Calculated properties

rhombohedral antimony triiodide (0001) on a trigonal CaCd$_2$Sb$_2$(0001) substrate by r²SCAN+rVV10 -> work of separation 0.303 J/m², shortest distance across 3.20 Å, interface dipole -0.232 eV
(10$\bar{1}$0)-oriented CHf$_2$Sn MAX phase surface, terminated by Sn (out of Hf$_2$Sn) over 2 Hf (out of Hf$_2$Sn) and 2 C by DFT (r2SCAN) -> surface energy 1.7 J/m2
HfMn2 (space group P63/mmc), (10-10) surface, 4.2 Å film by DFT (r2SCAN) (remark: doubtful: the cell isn't fully relaxed) -> magnetic moment 1.9 μB/atom
orthorhombic scandium monosilicide (010) on an orthorhombic perovskite barium titanate (010) substrate by r²SCAN+rVV10 with HSE06 band edges (remark: this method failed a lab check: a barrier's change between two metals on one substrate) -> electron barrier 0.163 eV, hole barrier 3.35 eV
AgCuFe$_2$O$_4$ (space group P$\bar{6}$m2, hexagonal), temp. 600 K by r²SCAN+U -> frequency below which heat is carried in 100 nm grains (50%) 110 cm-1, frequency below which heat is carried in 100 nm grains (90%) 262 cm-1
Cr$_2$O$_8$RbSc (space group C2/m, monoclinic) by DFT (r2SCAN) -> energy above hull 0.0 meV/atom, cohesive energy 5.25 eV/atom, density 2.94 g/cm³
B$_3$F$_{12}$Np (space group P6$_3$/m, hexagonal) by r²SCAN+U -> energy above hull 0.0 meV/atom, density 3.97 g/cm³
CeFe3B2 (space group Cmmm) by DFT (r2SCAN) -> states at the Fermi level 0.60 per eV per atom
Pu2C3-type C$_3$Th$_2$ by DFT (r2SCAN) -> nearest neighbours (C–C) 1.41 Å, nearest neighbours (Th–C) 2.58 Å
Ba2Mg3F10 (space group C2/m) by DFT (r2SCAN) -> isochoric specific heat at 298 K 0.592 J/(g K)
In$_5$Mg$_4$Ti (space group P4/mmm, tetragonal) by DFT (r2SCAN) -> electrons per atom (filled shells, Ti 3d) 2.9, band centre from the Fermi level (filled shells, Ti 3d) -1.25 eV, electrons per atom (filled shells, In 5s) 1.3, band centre from the Fermi level (filled shells, In 5s) -5.64 eV, electrons per atom (filled shells, In 5p) 2.7, band centre from the Fermi level (filled shells, In 5p) -3.07 eV
Co$_4$Pd$_5$ (space group I4/mmm, tetragonal) by SevenNet-0 (machine-learned potential) -> bulk modulus 155 GPa